compound & space group & case & theory & result \\
\hline
CuZnSb2 & P-3m1 & - & r²SCAN & hyperbolic bandwidth 0.00 eV; mean ε2 over 800–2500 nm (interband only, no Drude term) 41 \\
orthorhombic Cs4Ca2Cl4IBr3 & Amm2 & [010] axis strained uniaxially by -0.5% & GGA-PBEsol & E_strained − E_unstrained 0.108 meV atom⁻¹; uniaxial stress (+ tensile, − compressive) -0.146 GPa \\
ullmannite-type PdSbSe & - & neutral V_Pd, Pd-rich & r²SCAN & unrelaxed formation energy E_f 1.67 eV; change in net magnetic moment 0.0 Bohr magnetons \\
monoclinic Cu4MnSi2S7 & C2 & - & r²SCAN & valence-band separation Ev1 − Ev2 within the VBM spin channel 0.01 eV \\
monoclinic AgBSe2 & C2/c & - & r²SCAN & second-order elastic constant C46 3.5 GPa \\
La4Co2Sn & Cc & - & r²SCAN & electric field gradient (EFG) Vzz at tin nuclei 6.26 ×10²¹ V/m²; (Vxx − Vyy)/Vzz at the Sn site 0.35 \\
trigonal FeZrI6 & P-31m & - & r2SCAN+U+rVV10 & in-plane electron effective mass m*ab 1.9 mₑ; me* along c 15 mₑ \\
Pd20CuAu15 & C2/m & no spin & r²SCAN & volumetric mass density 14.90 g cm⁻³; E_coh per atom 3.87 eV per atom; electronic DOS g(EF) 0.852 per eV per atom \\
rhombohedral AgScTe2 & R3m & - & r2SCAN+rVV10 & K/G 3.59; speed of longitudinal sound waves 3.54 km s⁻¹; transverse sound velocity 1.59 km s⁻¹; Debye sound velocity vD 1.80 km s⁻¹; Debye temp. 175 K; minimum lattice thermal conductivity κ_min 0.40 W m-1 K-1 \\
CaCu5-type ThFe5 & - & - & r²SCAN & hyperbolic bandwidth 0.00 eV; mean ε2 over 800–2500 nm (interband only, no Drude term) 37 \\
CsV2MoO8 & P-1 & - & r2SCAN+U & TN 22 K; mean-field transition temperature TMF 54 K; Weiss temperature -11 K; magnon bandwidth W 39 meV; maximum spin-wave velocity 16 km s⁻¹ \\
RbAc5Te8 & I-4 & - & r2SCAN+rVV10 & energy above the hull (EAH) 0.0 meV atom⁻¹; E_coh per atom 4.75 eV per atom; volumetric mass density 7.36 g cm⁻³; DFT+SOC formation energy -1.881 eV per atom \\